Formula & Symmetry & Theory & Result \\
\hline
Sc3Sb2Se & P-3m1 & r²SCAN+rVV10, from the optical spectrum & Drude plasma frequency 3.39 eV \\
La3ZnAl & No. 63 & r2SCAN meta-GGA & average volume per atom 29 Å³/atom \\